formula & symmetry & method & DOS at E$_F$ with SOC [per eV per atom] \\
\hline
Co3Te4 & C2/m & DFT (r2SCAN) & 0.34 \\
monoclinic Ba$_5$Pt$_4$Sr & C2/m, #12 & DFT (r2SCAN) & 0.42 \\